P42/nmc ZrO2(101) on I-42d ZnSnSb2(101) / r2SCAN+rVV10 with HSE06 band edges / VBO (ZrO2 − ZnSnSb2) -4.12 eV / CBO (ZrO2 − ZnSnSb2) 1.21 eV
PdFeCl4 (space group I-4), spins up-up-down-down / sX-LDA / net magnetization 0.0 μ_B/atom
rhombohedral InGa2NpCl6 (space group R3, #146) / r2SCAN+rVV10 / m_e* 28.00 m₀
orthorhombic K2CuVS4 (space group Fddd, #70) / r2SCAN and r2SCAN+rVV10 / low-frequency dielectric constant 8
CsVOBrCl3 (space group P1) / HSE06 / wavenumber of the lowest-lying optical phonon at the Brillouin zone centre (negative if imaginary) 26.95 1/cm
3C-elemental silver, Rh at a substitutional site, sublattice concentration 1/27 / r2SCAN / lattice parameter along the a axis 4.091 angstrom / doped-site bond distance d_avg, averaged over the 12 nearest neighbours 2.868 angstrom / per-atom volume change ΔV/V_0 -0.871 %
tetragonal La2MnGa10 (space group I4/mmm, #139) / r2SCAN with spin–orbit coupling / MAE density -0.25 MJ/m³ / magneto-crystalline anisotropy energy E_MCA -0.40 meV per magnetic atom / total spin magnetisation (μ₀M_spin) 0.13 T
trigonal TiSnTe4 (space group P3m1, #156) / HSE06+D3(BJ) / c33 49.52 GPa / c44 12.63 GPa / Poisson's ratio (Hill) 0.288